Simulation summary

crystal	symmetry	functional	result
VTe2	R-3m	r²SCAN+rVV10	states at the Fermi level per eV per atom of its element (V 3d) 0.24; states at the Fermi level per eV per atom of its element (Te 5s) 0.001; states at the Fermi level per eV per atom of its element (Te 5p) 0.088
La2YGe2	P4/mbm	r2SCAN meta-GGA	states at the Fermi level per eV per atom of its element (La 5d) 0.18; states at the Fermi level per eV per atom of its element (La 4f) 0.051; states at the Fermi level per eV per atom of its element (Y 4d) 0.37; states at the Fermi level per eV per atom of its element (Ge 4s) 0.002; states at the Fermi level per eV per atom of its element (Ge 4p) 0.19